DFT results

crystal, space group, theory, result, experiment
Rb2RaTa2O7, I4/mmm, r²SCAN, E_hull 0.0 meV/atom; cohesive energy 6.15 eV per atom; mass density 7.71 g cm⁻³; formation energy per atom including spin-orbit coupling -2.913 eV per atom, -
K3AtBr2, P-3m1, r2SCAN+rVV10, E_hull 9 meV/atom; mass density 3.50 g cm⁻³; formation energy per atom including spin-orbit coupling -1.766 eV per atom, -
Mg3Ir2H12, Cm, r²SCAN, E_hull 0.0 meV/atom; cohesive energy 3.19 eV per atom; mass density 5.35 g cm⁻³; formation energy per atom including spin-orbit coupling -0.401 eV per atom, -
Fr2YbCl4, I4/mmm, r2SCAN+rVV10, E_hull 7 meV/atom; mass density 5.06 g cm⁻³; formation energy per atom including spin-orbit coupling -2.479 eV per atom, -
Ba5OSe4, I4, r2SCAN+rVV10, E_hull 85 meV/atom; cohesive energy 4.88 eV per atom; mass density 5.09 g cm⁻³, -
K2NaMnCl6, I4/m, r2SCAN+U+rVV10, E_hull 18 meV/atom; mass density 2.47 g cm⁻³, -
CoS2, Pnma, r²SCAN, E_hull 34 meV/atom; cohesive energy 3.97 eV per atom; mass density 4.68 g cm⁻³, "CoS2 (cattierite, Pa-3): density 4.82 g/cm³ (natural mineral, minor Ni and Fe)"
Pu2AsI2, P-3m1, r2SCAN+rVV10, E_hull 0.0 meV/atom; cohesive energy 4.11 eV per atom; mass density 8.12 g cm⁻³; formation energy per atom including spin-orbit coupling -1.398 eV per atom, -
NaGaTeS, I212121, r2SCAN+rVV10, E_hull 28 meV/atom; cohesive energy 3.33 eV per atom; mass density 3.93 g cm⁻³; formation energy per atom including spin-orbit coupling -0.885 eV per atom, -
CsTl2PBr6, R3m, r2SCAN+rVV10, E_hull 92 meV/atom; cohesive energy 2.67 eV per atom; mass density 4.67 g cm⁻³; formation energy per atom including spin-orbit coupling -0.843 eV per atom, -
RbFe(HPO3)2, P63mc, r2SCAN+U, E_hull 26 meV/atom; mass density 3.16 g cm⁻³, -
Sr2ZnPdO5, Cmc21, r²SCAN, E_hull 63 meV/atom; cohesive energy 4.51 eV per atom; mass density 5.92 g cm⁻³, -